First-principles data

r2SCAN+rVV10 gives triclinic C19H15NO5 [#2] a nearest neighbours (C–H) of 1.08 Å, a nearest neighbours (C–O) of 1.21 Å, a nearest neighbours (C–N) of 1.35 Å and a nearest neighbours (C–C) of 1.38 Å.
DFT-HSE06 predicts that rhombohedral NiPdB2O6 [#148] has a sizes of the largest moments within atomic spheres (Ni) of 1.73 μB.
DFT-r2SCAN gives Tl3AsSe2S [Cm] a hole mass (harmonic mean over directions) of 0.443 m_e and an energy of mixing from Tl3AsSe3 and Tl3AsS3 in the R3m structure of 1.817 meV/atom.
PET-MAD-S 1.6 (machine-learned potential) predicts that Mg substituting for Ca in SrCaNb2O6 [I-42m] (1 in 4) has a substitution energy of 2.20 eV.
DFT-r2SCAN gives monoclinic InPtSr4 [#15] a plasma frequency of 2.26 eV, a rms Fermi velocity of 3.38 ×10⁵ m/s, a resistivity times mean free path of 35.1 ×10⁻¹⁶ Ω m², a lowest plasma frequency of 2.08 eV, a highest plasma frequency of 2.49 eV and a resistivity times mean free path along best axis of 31.7 ×10⁻¹⁶ Ω m².
DFT-r2SCAN gives Mn2Pd6Sb [C2/m] an electrons per atom (filled shells, Sb 5p) of 3.5 and a band centre from the Fermi level (filled shells, Sb 5p) of -4.61 eV.
DFT-r2SCAN gives tetragonal Al5Rh4Ru [#123] a bulk modulus of 216 GPa.
SCAN predicts that orthorhombic CrFCl2 [#71] has a hole mass (harmonic mean over directions) of 1.904 m_e and a largest spin moment on one atom of 2.872 μB.